DFT results

## AmAtF (space group P4/nmm, #129)
r²SCAN+rVV10 results
conduction-band effective mass: 0.23 mₑ

## Cs₂Ag₂BaCl₆ (space group C2/m, #12)
r²SCAN+rVV10 results
conduction-band effective mass: 0.49 mₑ

## TaMoO₄ (space group Cmmm, #65)
r²SCAN+U results
conduction-band effective mass: 0.77 mₑ

## ZnMoF5 (space group C2/c)
r²SCAN+U results
conduction-band effective mass: 0.64 mₑ

## TlErCdCl6 (space group P-31c)
r²SCAN+rVV10 results
conduction-band effective mass: 0.75 mₑ

## SnPbMg2Se2Te2 (space group P3m1), 1 + 1 superlattice
SG4 results
remark: doubtful
conduction-band effective mass: 0.31 mₑ

## 3R-MoSe₂, uniaxially strained by +1% along [0001]
vdW-DF-cx results
conduction-band effective mass: 0.62 mₑ
expt.: MoSe2 (P63/mmc): electron mass 0.8 m_e (monolayer)

## K3La2SmS6 (space group C2/m)
r²SCAN+rVV10 results
conduction-band effective mass: 0.65 mₑ

## Ba3B2S6 (space group C2/m)
r²SCAN+rVV10 results
conduction-band effective mass: 0.94 mₑ

## C₂₈H₂₄CoN₄O₁₀ (space group P1̄, #2)
r²SCAN+rVV10 results
conduction-band effective mass: 4.60 mₑ

## Ba₃Sb₂ (space group P3̄m1, #164)
LAK results
conduction-band effective mass: 0.42 mₑ

## Ba₂Ca₂Bi₃ (space group C2/m, #12)
r²SCAN+rVV10 results
conduction-band effective mass: 0.72 mₑ

## Rb₂PoI₆ (space group I4/m, #87)
r²SCAN+rVV10 results
conduction-band effective mass: 0.55 mₑ

## La₇Ta₃W₄O₃₀ (space group P1̄, #2)
DFT-r2SCAN results
conduction-band effective mass: 13.00 mₑ

## Sr₂AsCl (space group R3̄m, #166)
DFT-r2SCAN results
conduction-band effective mass: 0.46 mₑ

## Mg3Cd2HgS6 (space group P3m1)
r²SCAN+rVV10 results
conduction-band effective mass: 0.22 mₑ

## Cs₃Er₂Br₉ (space group R3̄c, #167)
r²SCAN+rVV10 results
conduction-band effective mass: 3.70 mₑ

## SrBi₂Al₂O₇ (space group R32, #155)
DFT-r2SCAN results
conduction-band effective mass: 0.90 mₑ